{"compound": "La2ZnO4", "space_group": "I4/mmm", "method": "DFT (r2SCAN)", "magnetic moment per formula unit [μB]": 0.00}
{"compound": "cubic Tl4I3Br", "space_group": "Im-3m", "method": "r2SCAN+rVV10", "net moment [μB/formula unit]": 0.00}
{"compound": "MnNi4", "space_group": "R-3m", "method": "DFT (PBEsol)", "remark": "another spin order may be lower", "total magnetic moment [μB/formula unit]": 1.78}
{"compound": "tetragonal SrMnCoAs2", "space_group": "I-4m2", "method": "DFT (PBEsol)", "remark": "other calculations of this phase find no net moment", "net moment per formula unit [μB]": 1.10}
{"compound": "FeCo3Ni3", "space_group": "I4mm", "method": "DFT (r2SCAN)", "magnetic moment [μB/formula unit]": 10.37}
{"compound": "monoclinic IrPbSnGe", "space_group": "P21/c", "method": "DFT (r2SCAN)", "net moment per formula unit [μB]": 0.00}
{"compound": "orthorhombic Zr4NiN2", "space_group": "Cmcm", "method": "DFT (r2SCAN)", "total spin moment [μB per formula unit]": 0.00}
{"compound": "triclinic HgC12F23", "space_group": "P-1", "method": "rev-vdW-DF2", "net magnetic moment [μB per formula unit]": 0.00}
{"compound": "cubic sodium molybdate", "space_group": "Fd-3m", "method": "hybrid DFT (HSE06)", "total magnetic moment [μB/formula unit]": 0.00}
{"compound": "tetragonal CuAu2Hg2", "space_group": "I4/mmm", "method": "DFT (r2SCAN)", "total magnetization [μB per formula unit]": 0.00}
{"compound": "hexagonal NaBaNiH3", "space_group": "P63/mmc", "method": "DFT (r2SCAN)", "total magnetic moment [μB/formula unit]": 0.00}
{"compound": "tetragonal La5C2Te4", "space_group": "I4/m", "method": "DFT (PBEsol)", "total magnetic moment [μB/formula unit]": 0.00}
{"compound": "rhombohedral Li3Ti4NbO12", "space_group": "R3", "method": "DFT (r2SCAN)", "total spin moment [μB per formula unit]": 0.00}
{"compound": "tetragonal GdYCu2O2Te2", "space_group": "P4mm", "method": "DFT (r2SCAN)", "net magnetic moment [μB per formula unit]": 0.00}
{"compound": "orthorhombic LiNb2O4", "space_group": "Pnnm", "method": "DFT (r2SCAN)", "remark": "the magnetic order is undecided", "total spin moment per formula unit [μB]": 0.2}
{"compound": "orthorhombic Mg2VSe4F", "space_group": "Pnnm", "method": "r2SCAN+rVV10", "total magnetic moment [μB per formula unit]": 0.00}